DFT results

formula & symmetry & theory & remark & total energy with respect to the I4̄2m-ordered phase [meV/atom] \\
\hline
orthorhombic Cu₃AsS₄ & Pmm2, No. 25 & DFT (LDA) & doubtful: it includes the strain energy of another functional's geometry & 75.18 \\